Calculated properties

orthorhombic TaW2C2 in Immm, orthorhombic by OFR2 → unit cell volume 119.7 Å³, number of formula units Z 2
orthorhombic ordered SiSe1.5S0.5 in Fmm2, orthorhombic by PET-OMAD-S (machine-learned potential) → unit cell volume (24 atoms) 457.0 Å³
orthorhombic Sr12Cu5In in Immm, orthorhombic by r²SCAN → unit cell volume (Z = 2) 1308 Å³
tetragonal Mg2Zn2SSe3 in P-42_1m, tetragonal by SevenNet-0+D3(BJ) (machine-learned potential) → unit cell volume 374.6 Å³, number of formula units Z 2, volume per atom 23.41 Å³
La2SeSF2 in Imm2 by DFT-LDA → unit cell volume (Z = 2) 235.5 Å³
tetragonal ordered AlP0.6As0.4 in I-4m2, tetragonal by r²SCAN → unit cell volume 428.0 Å³, number of atoms in the cell 20
monoclinic Au3Ag2 in C2/m, monoclinic by EAM (force field) → unit cell volume (10 atoms) 167.8 Å³, volume per atom 16.78 Å³
MgGa5 in P-6m2 by DFT-LDA → unit cell volume 106.8 Å³, number of atoms in the cell 6
ScYAl2O6 in Fm-3m by MACE-MPA-0 (machine-learned potential) → unit cell volume 396.5 Å³, number of atoms in the cell 40
trigonal BiNb2SbS4 in P-3m1, trigonal by GGA-PBE → unit cell volume 173.0 Å³, number of formula units Z 1
orthorhombic CaMgAl in Imma, orthorhombic by GGA-PBEsol → unit cell volume (12 atoms) 286.1 Å³
orthorhombic TaMoSe4 in Pmma, orthorhombic by r2SCAN+D3(BJ) → unit cell volume (Z = 2) 255.2 Å³
monoclinic Ti4Ir2Si3Ge in Cm, monoclinic by GGA-PBEsol → unit cell volume (40 atoms) 583.8 Å³
monoclinic Cs2CaSiO4 in P2_1/m, monoclinic by r²SCAN → unit cell volume (16 atoms) 298.9 Å³
rhombohedral AgBa2TlI6 in R3, rhombohedral by GGA-PBEsol → unit cell volume (hexagonal axes) 1320 Å³, number of atoms in the cell 30
tetragonal Pr2Fe3Co6Si9 in I4/mmm, tetragonal by r²SCAN → unit cell volume (Z = 4) 1027 Å³
orthorhombic Ta2NbWCo2 in Fmm2, orthorhombic by MACE-MPA-0 (machine-learned potential) → unit cell volume 365.1 Å³, number of atoms in the cell 24, volume per atom 15.21 Å³
beta-Ga2Se3 in Cc by r2SCAN+rVV10 → unit cell volume (20 atoms) 493.0 Å³
cubic La2RuSbO6 in Fm-3m, cubic by DFT-LDA → unit cell volume (Z = 4) 510.8 Å³
cubic CdAg in Pm-3m, cubic by r²SCAN → unit cell volume (Z = 1) 37.51 Å³, volume per atom 18.76 Å³
Mg5IrPd4 in P4/mmm by GGA-PBEsol → unit cell volume (10 atoms) 153.0 Å³
Heusler TiRu2Ga by GAM → unit cell volume 226.9 Å³, number of atoms in the cell 16
Cu12Ga3Al in P4/mmm by r²SCAN → unit cell volume 193.9 Å³, number of atoms in the cell 16
triclinic PdAg3Au8 in P-1, triclinic by r²SCAN → unit cell volume 206.5 Å³, number of atoms in the cell 12, volume per atom 17.21 Å³